Computed values

| Crystal | Symmetry | Case | Functional | Remark | Total magnetic moment per atom [μ_B/atom] |
|---|---|---|---|---|---|
| triclinic LiNi2F5 | P-1, no. 2 | - | PBE | - | 0.25 |
| Bi2O3 | Iba2 | - | r2SCAN+rVV10 | - | 0.00 |
| rhombohedral YIr2Al | R-3m, no. 166 | - | PBEsol | - | 0.00 |
| hexagonal Cs2NiPdCl6 | P-6m2, no. 187 | - | r2SCAN+U | - | 0.00 |
| monoclinic FeCoSi2 | P21, no. 4 | - | PBE | - | 0.26 |
| monoclinic Ba2UHfO6 | C2/m, no. 12 | - | r2SCAN+U | the magnetic order is undecided | 0.00 |
| ZrIBr | P21/m | - | r2SCAN+rVV10 | - | 0.00 |
| tetragonal SrAg2Cl4 | I422, no. 97 | - | r2SCAN | - | 0.00 |
| hexagonal TiCl3 | P6322, no. 182 | - | PBE | - | 0.25 |
| orthorhombic Zr3MnN | Cmcm, no. 63 | - | r2SCAN+rVV10 | - | 0.00 |
| triclinic PbAs2S4 | P1, no. 1 | - | PBE | - | 0.00 |
| orthorhombic BaNiSi | Pnma, no. 62 | - | r2SCAN+rVV10 | - | 0.00 |
| KAgBi2O4 | C2/m | - | r2SCAN | - | 0.00 |
| Ca2ThSiN4 | I-42d | - | r2SCAN | - | 0.00 |
| tetragonal SrNiGe2As | I4mm, no. 107 | - | r2SCAN | - | 0.00 |
| orthorhombic Fe3Pt4Ni5 | Pmmm, no. 47 | ε_[001] = +2.4%, uniaxial | LDA | - | 1.12 |